{"compound": "Mg2Y3Ag", "space_group": "P4/mmm", "system": "neutral Mg-on-Y antisite (14-fold site), 24-atom cell", "method": "GGA-PBEsol", "density of states within about 0.4 eV of the Fermi level [states/eV per atom]": 0.912}
{"compound": "Co2Mn3FeP6O24", "space_group": "P1, #1", "method": "HSE", "calculated band gap [eV]": 2.09}
{"compound": "Bi2TeO6", "space_group": "Cmce, #64", "method": "revM11", "onset of strong absorption (10 per μm) [eV]": 8.621, "reflectance at 589 nm [%]": 10.45, "refractive index at 589 nm": 1.956, "extinction coefficient at 589 nm": 0.000, "refractive index at 193 nm": 2.163, "extinction coefficient at 193 nm": 0.000}
{"compound": "Y3BiS6", "space_group": "R-3", "method": "r²SCAN+rVV10", "mean Bader charge (Y) [e]": 2.05, "mean Bader charge (Bi) [e]": 1.44, "mean Bader charge (S) [e]": -1.27}
{"compound": "Nb4GeB4", "space_group": "Immm, #71", "method": "r²SCAN", "formation energy [eV/atom]": -0.60}
{"compound": "vysotskite (PdS)", "space_group": "P42/m, #84", "method": "HSE06+D3", "formation energy [eV/atom]": -0.54, "measured": "formation enthalpy -75 kJ/mol"}
{"compound": "Sr2Ge3O8", "space_group": "C2/m, #12", "system": "H interstitial defect (H_i)", "method": "DD-RSH-CAM", "transition level above valence band (+1/-1) [eV]": 5.09, "transition level below conduction band (+1/-1) [eV]": 1.38}
{"compound": "Ni2Pt3Co2", "space_group": "I4mm, #107", "system": "+2.4% uniaxial strain along [110], other dimensions held", "method": "SevenNet-0 (machine-learned potential)", "energy relative to the unstrained cell [meV/atom]": 5.060, "uniaxial stress, positive in tension [GPa]": 5.164}
{"compound": "CuP2BiSe6", "space_group": "R-3, #148", "system": "nanosheet, 2 layers", "method": "rev-vdW-DF2", "cleavage energy [J/m2]": 0.31}
{"compound": "TlLaS2", "space_group": "R-3m, #166", "method": "HISS", "electron effective mass [m_e]": 0.93}
{"compound": "Al3Rh2Ba3", "space_group": "Pnma, #62", "method": "r²SCAN", "resistivity times mean free path along worst axis [×10⁻¹⁶ Ω m²]": 81.1}
{"compound": "Al3Zn", "space_group": "R-3m, #166", "method": "r²SCAN", "electrons per atom (filled shells, Zn 3d)": 9.9, "band centre from the Fermi level (filled shells, Zn 3d) [eV]": -7.92, "electrons per atom (filled shells, Al 3p)": 2.3, "band centre from the Fermi level (filled shells, Al 3p) [eV]": -4.52}
{"compound": "Ga4Mg4Sr5", "space_group": "I4/m, #87", "method": "r²SCAN", "states at the Fermi level per eV per atom of its element (Sr 4d)": 0.56, "states at the Fermi level per eV per atom of its element (Ga 4s)": 0.017, "states at the Fermi level per eV per atom of its element (Ga 4p)": 1.24}
{"compound": "Mg4Y2Ca3", "space_group": "P-3m1, #164", "method": "r²SCAN", "formation energy [eV/atom]": -0.03}
{"compound": "Ca2Mn2Si4O11(OH)4·2H2O", "space_group": "C2, #5", "method": "r²SCAN+U", "remark": "without LO-TO splitting", "highest zone-center phonon [cm-1]": 3754}
{"compound": "Mo3CsSe3", "space_group": "P63/m, #176", "method": "Meep, on r²SCAN+rVV10", "wire-grid extinction ratio at 193 nm [dB]": 19.9, "wire-grid transmittance at 193 nm [%]": 28}